r2SCAN predicts that Zr6Pb2O in P4/mnc has a real relative permittivity (n² − k²) at 633 nm of 0.38 and an Im(ε) at 633 nm of 16.

PBEsol gives TiW2Pt2Al3 in P4mm a K0 of 193 GPa.